DFT results

[CHGNet 0.3.0 (machine-learned potential)] rutile (titanium(IV) oxide): cell volume V (6 atoms) = 64.16 Å³